Computed values

| Formula | Symmetry | Theory | Conventional cell volume [Å³] | Number of atoms in the cell |
|---|---|---|---|---|
| Fe8SnSe18 | P21/c | r2SCAN+rVV10 | 927.2 | 54 |